First-principles data

CdZnW$_2$O$_6$ [R3] by GGA-PBEsol => ρ$_{calc}$ 9.114 g/cm3, avg. NN distance r$_{NN}$ 2.024 Å, cell parameter a 4.944 Å, lattice constant c 16.57 Å, mean distance d$_{avg}$ of the 6 nearest atoms from the W site 2.031 Å
GaTaO$_4$ [P2$_1$2$_1$2] by r2SCAN+rVV10 => theoretical minimum direct band gap 3.44 eV
ThIrSi [I41md] by r²SCAN => atomic volume 21.0 A^3/atom
BaCoMnOS$_2$ [Pmm2] by r²SCAN => enthalpy of formation -1.63 eV/atom
rock-salt ScSe [Fm-3m] by GGA-PBEsol => ρ$_{calc}$ 5.245 g/cm3, avg. NN distance r$_{NN}$ 2.697 Å, cell parameter a 5.394 Å, mean distance d$_{avg}$ of the 6 nearest atoms from the Sc site 2.697 Å [experiment: a = 5.398 Å (NaCl type, 298 K)]
K$_2$ZnGeSe$_4$ [I$\bar{4}$] by r²SCAN => ε$_∞$ (r2SCAN) 5.15
SnI$_2$ [P$\bar{3}$m1] by HSE => theoretical energy gap 2.31 eV [experiment: SnI2 (C2/m): band gap 2.4 eV]
As1 Br3 Ca3 [Pm-3m, no. 221] by the Bethe-Salpeter equation (on r2SCAN's bands) => BSE-calculated electron–hole binding energy of the lowest-lying spin-singlet exciton 0.218 eV, E(first bright exciton) − E(S$_1$) 7 meV, energy of the first non-dark singlet exciton relative to the lowest singlet 7 meV, total oscillator strength of the first bright excitonic transition 0.83 per nm³, oscillator strength of the first bright exciton along its strongest polarization direction 0.8 per nm³
Ni2TiO4 [Cmmm] by r2SCAN+U => largest altermagnetic band splitting 0.37 eV, average AM spin splitting 0.073 eV, stabilization energy of the best altermagnetic state over the best non-altermagnetic state 0.1 meV per magnetic atom
MgZnSe$_2$ [R$\bar{3}$m], -1% (0001) biaxial strain by WC => theoretical minimum direct energy gap 0.631 eV
In2TeSe [R3m], sheet, 1 layer by PBE+D4 => cleavage energy E$_{cl}$ 0.32 J m-2
LiBa$_2$AgTe$_4$ [P$\bar{4}$m2] by r2SCAN+rVV10 => ρ$_{calc}$ 5.95 g/cm3, signed distance to the hull of all other phases (positive above) 29 meV/atom, cohesion energy 3.67 eV/atom, D(E$_F$) 0.12 per eV per atom
Mg3Pd2AuH3 [P-3m1] by r2SCAN, fully quasi-harmonic => direction-averaged CLTE at 300 K (full QHA with r2SCAN) 26.7 ppm/K
Cr$_2$Mo$_2$N$_5$ [I4/mmm] by r2SCANh => site magnetic moment (max.) 2.41 μ_B, magnetic polarization J 0.00 T, energy by which FM order is favored over the best competing order -187 meV per magnetic atom
Ca3SnS4 [Pm-3m] by HSE => theoretical minimum direct band gap 0.34 eV, ρ$_{calc}$ 3.23 g/cm3, signed distance to the hull of all other phases (positive above) 23 meV/atom
LiAgTa2O6 [R3] by HSE03 => theoretical energy gap 3.51 eV